First-principles data

[DFT-r2SCAN] hexagonal AuCMn₂ (P6₃/mmc, #194): density of electronic states at ε_F = 0.36 per eV per atom